Task: estimate the r²SCAN result for W₂MoCr [P4/mmm, #123].
Answer: states at Fermi level with spin-orbit coupling 0.47 per eV per atom